r2SCAN+rVV10 predicts that AlTi<sub>3</sub>P<sub>4</sub> (No. 166) has a volume of the conventional unit cell (hexagonal axes) of 377.8 Å³, a number of atoms in the cell of 24 and a volume per atom of 15.74 Å³.